1. barringerite (Fe2P): rev-vdW-DF2 magnetic moment 2.90 μB per formula unit
2. LiLa2Ge6 (space group Amm2): DFT (r2SCAN) magnetic moment 0.00 μB/formula unit
3. Cu9Al27SbAs17Se18 (space group Pmm2, orthorhombic): r²SCANh magnetic moment 0.00 μB/formula unit
4. MgCoO2 (space group P4/mmm): SCAN (remark: other calculations of this phase find no net moment) total magnetic moment 1.20 μB/formula unit
5. HgZn(SCN)4 (space group I-4): DFT (r2SCAN) magnetic moment per formula unit 0.00 μB
6. LaRhGe (space group P2_13, cubic): DFT (r2SCAN) net moment m per formula unit 0.00 μB
7. Ba2MnTaO6 (space group I4/mmm): r²SCAN+U total magnetic moment 0.00 μB per formula unit
8. AmCl3 (space group P6_3/m, hexagonal): PBEsol+SOC total spin moment 5.63 μB/formula unit
9. La3PuS4 (space group C2/m, monoclinic): DFT (r2SCAN) magnetic moment 0.00 μB per formula unit
10. YMnTeO6 (space group C2/c, monoclinic): PBE+U (remark: other calculations of this phase find no net moment) magnetic moment 4.00 μB/formula unit
11. MgHgSe2 (space group I-42d, tetragonal): HSEsol magnetic moment 0.00 μB per formula unit
12. Li2CrN2 (space group Ibam): DFT (r2SCAN) magnetic moment 0.00 μB per formula unit